* SnGaAgS4 (space group I-4, no. 82), at 600 kelvin: r2SCAN+rVV10 lattice heat conductivity 1.2 W m⁻¹ K⁻¹, isotopically pure lattice thermal conductivity 1.2 W m⁻¹ K⁻¹, lattice thermal conductivity κL for 100 nm grains 0.87 W m⁻¹ K⁻¹, lattice contribution to the thermal diffusivity 0.68 mm²/s, ρc_v 1.71 MJ/(m³ K), heat-capacity-weighted anharmonic linewidth-to-frequency ratio in percent 4.0
* europium(III) chloride (EuCl3) (space group P2_1/m, no. 11), at 300 kelvin: r2SCAN+rVV10 κph ∥ a 1.4 W m⁻¹ K⁻¹, b-axis lattice thermal conductivity 2.3 W m⁻¹ K⁻¹, c-axis lattice thermal conductivity 1.3 W m⁻¹ K⁻¹
* wurtzite-stannite Cu2ZnGeS4 (space group Pmn21), at 600 K: r2SCAN meta-GGA lattice heat conductivity 3.8 W m⁻¹ K⁻¹, isotopically pure lattice thermal conductivity 3.8 W m⁻¹ K⁻¹, lattice thermal conductivity κL for 100 nm grains 2.2 W m⁻¹ K⁻¹, lattice contribution to the thermal diffusivity 1.7 mm²/s, ρc_v 2.18 MJ/(m³ K), heat-capacity-weighted anharmonic linewidth-to-frequency ratio in percent 5.9
* VCu3TeS3 (space group R3m, no. 160), at 300 kelvin: r2SCAN meta-GGA κph ∥ a 7.7 W m⁻¹ K⁻¹, b-axis lattice thermal conductivity 7.7 W m⁻¹ K⁻¹, c-axis lattice thermal conductivity 8.2 W m⁻¹ K⁻¹
* ZnCrN2 (space group Pna21), at 600 K: r2SCAN meta-GGA lattice heat conductivity 13 W m⁻¹ K⁻¹, isotopically pure lattice thermal conductivity 14 W m⁻¹ K⁻¹, lattice thermal conductivity κL for 100 nm grains 6.8 W m⁻¹ K⁻¹, lattice contribution to the thermal diffusivity 3.9 mm²/s, ρc_v 3.40 MJ/(m³ K), heat-capacity-weighted anharmonic linewidth-to-frequency ratio in percent 2.7
* K2MgSe2O6 (space group R-3m, no. 166), at 300 kelvin: r2SCAN meta-GGA lattice heat conductivity 2.2 W m⁻¹ K⁻¹, isotopically pure lattice thermal conductivity 2.2 W m⁻¹ K⁻¹, lattice thermal conductivity κL for 100 nm grains 1.9 W m⁻¹ K⁻¹, lattice contribution to the thermal diffusivity 0.98 mm²/s, ρc_v 2.21 MJ/(m³ K), heat-capacity-weighted anharmonic linewidth-to-frequency ratio in percent 4.2
* TaAlSrO5 (space group C2/c, no. 15), at 600 kelvin: r2SCAN meta-GGA lattice heat conductivity 2.4 W m⁻¹ K⁻¹, isotopically pure lattice thermal conductivity 2.4 W m⁻¹ K⁻¹, lattice thermal conductivity κL for 100 nm grains 2.1 W m⁻¹ K⁻¹, lattice contribution to the thermal diffusivity 0.85 mm²/s, ρc_v 2.85 MJ/(m³ K), heat-capacity-weighted anharmonic linewidth-to-frequency ratio in percent 4.9